{"compound": "Hg(NH2)Cl", "space_group": "Pmma", "system": "electrons", "method": "r²SCAN+SOC", "Seebeck coefficient at room temperature and a carrier concentration of 1e+18 cm⁻³ [uV/K]": -428, "Seebeck coefficient at room temperature and a carrier concentration of 1e+19 cm⁻³ [uV/K]": -235, "Seebeck coefficient at room temperature and a carrier concentration of 1e+20 cm⁻³ [uV/K]": -80}
{"compound": "TaRh2Al", "space_group": "P4/mmm", "method": "GGA-PBEsol", "calculated band-gap energy [eV]": 0.00}
{"compound": "AlTa4Te8", "space_group": "F-43m", "method": "r²SCAN+rVV10", "ΔE_f [eV atom⁻¹]": -0.43}
{"compound": "ZrNbCN", "space_group": "Pmma", "method": "SevenNet-0 (machine-learned potential)", "modulus of rigidity (Hill average) [GPa]": 103.2, "Young's modulus E in the Hill approximation [GPa]": 273.4, "isotropic Poisson ratio (VRH)": 0.325, "polycrystalline P-wave velocity [km/s]": 7.374, "shear sound speed (polycrystalline) [km/s]": 3.756, "θ_D^el [K]": 548.4}
{"compound": "a-SnZnOx (Sn:Zn = 79:21)", "method": "r²SCAN with HSE06's shift", "remark": "a learned potential made the glass", "optical constant n at 633 nm": 2.056}
{"compound": "SmMnSbO", "space_group": "P4/nmm", "method": "HSE06", "remark": "4f levels left out", "calculated minimum direct band gap [eV]": 1.45, "calculated SOC-corrected band gap [eV]": 0.92}
{"compound": "TaMoGa", "space_group": "I4mm", "method": "HSE06", "lowest optical-branch frequency at the BZ center (negative for an imaginary mode) [cm-1]": 186.2}
{"compound": "PbTe1−xSex (x = 0.257)", "space_group": "Fm-3m", "system": "random alloy", "method": "HSE06", "calculated band-gap energy [eV]": 1.00}